DFT results

[r²SCAN+U] CoCrV4O12 (space group P1): calculated min. direct gap = 0.43 eV
[r²SCAN+U] Fe2P2O7 (space group C2/m): calculated min. direct gap = 3.28 eV
[HSE06] Ce2N2S (space group P-3m1): calculated min. direct gap = 2.08 eV, calculated Eg (with SOC) = 1.96 eV
[HSE06] RbLaPuCl6 (space group P-31c): calculated min. direct gap = 1.67 eV
[DD-r²SCANH with spin-orbit coupling] NaGe3P3 (space group Pmc2_1), r²SCAN-relaxed geometry: calculated min. direct gap = 2.25 eV
[r2SCAN] Tb3InS6 (space group Pnnm) (remark: 4f levels left out): calculated min. direct gap = 1.31 eV
[HSE06] LiBaYCl6 (space group P-31c): calculated min. direct gap = 6.70 eV, calculated Eg (with SOC) = 6.63 eV
[HSE06] CeGdO2I2 (space group P4mm): calculated min. direct gap = 3.60 eV